First-principles data

formula	symmetry	system	theory	remark	result
monoclinic Rb6HCl5	C2/m, no. 12	-	r2SCAN+rVV10	-	electron band mass 1.00 m_e
monoclinic Zn(IO3)(OH)	Cc, no. 9	-	r2SCAN and r2SCAN+rVV10	signs depend on the cell's orientation	lattice contribution to the linear electro-optic coefficient r42 3.37 pm/V; lattice contribution to the linear electro-optic coefficient r31 -3.16 pm/V; lattice contribution to the linear electro-optic coefficient r23 2.22 pm/V; lattice contribution to the linear electro-optic coefficient r13 2.61 pm/V; lattice contribution to the linear electro-optic coefficient r33 1.43 pm/V; lattice contribution to the linear electro-optic coefficient r21 -2.14 pm/V
hexagonal HfPdGa	P-62c, no. 190	-	DFT-r2SCAN	-	elastic shear modulus 73.0 GPa; E 190 GPa; ν 0.30; mass per unit volume 11.5 g/cm³; inverse volume compressibility 158 GPa; Ranganathan–Ostoja-Starzewski anisotropy index 0.23
Nb3B2	P4/mbm	-	r2SCAN with spin–orbit coupling	The undoped crystal's own electrons and holes change the coefficient by 10 μV/K or more up to 10²¹ per cm³ at 300 K, up to 10²¹ at 600 K and up to 10²¹ at 900 K, and the second set's often at heavier doping and lower temperature too. Those values hang on the overlap, and on giving electrons and holes the same relaxation time. r2SCAN can close a real gap	intrinsic carrier concentration at 300 K 6e+21 cm⁻³; intrinsic carrier concentration at 600 K 6e+21 cm⁻³; intrinsic carrier concentration at 900 K 6e+21 cm⁻³
orthorhombic MnPdPtNi	Pmmm, no. 47	keeping the MnCoPtNi lattice	AM05	doubtful	Fermi-surface average of v_F 3.033 10⁵ m/s
Ta2WRu	Fm-3m	-	DFT-r2SCAN	-	Ta 5d PDOS at E_F (states/eV/Ta atom) 0.16; W 5d PDOS at E_F (states/eV/W atom) 0.24; Ru 4d PDOS at E_F (states/eV/Ru atom) 0.14
alpha-Al2O3	R-3c, no. 167	silicon-for-aluminum substitution adjacent to the hydrogen interstitial	PBE0	Si_Al–H_i(-2) has rearranged away from the named sites	binding energy for Si_{Al} (q = -1) + H_{i} (q = -1) ⇌ (Si_{Al}–H_{i}) (q = -2) (positive means attraction) 1.54 eV
monoclinic LuHOSe	P2_1/m, no. 11	-	DFT-PBEsol	-	lowest optical phonon frequency at Γ (imaginary shown as negative) 69.89 1/cm; one-third of the trace of the high-frequency dielectric tensor 5.817; n_avg (long-wavelength limit, mean over directions) 2.412
orthorhombic Ba5PuN4F2	Amm2, no. 38	-	DFT-r2SCAN	-	Pu-site μ_spin magnitude (incl. SOC) 3.19 Bohr magnetons; total spin magnetization with SOC 3.82 μB per formula unit
triclinic Ca3Cr3N5	P-1, no. 2	T = 300 K	DFT-r2SCAN	-	cubic force at classical thermal amplitudes (% of harmonic) 18; 100 × τ_4ph⁻¹/τ_total⁻¹ for heat-carrying modes 8; off-diagonal contribution to lattice thermal conductivity in percent 18
rhombohedral YAg3Cl6	R-3, no. 148	-	r2SCAN+rVV10	-	m_h* (ab plane) 3.0 m_e; c-axis hole mass m_h,c 6.4 m_e
orthorhombic ScAu2Ga	Cmcm, no. 63	-	DFT-r2SCAN	-	net magnetic moment μ 0.00 μ_B/atom